Calculated properties

Within r2SCAN+rVV10, ThPbBi [P4/nmm] is found to have a modulus of rigidity of 27 GPa and an E-modulus of 73 GPa.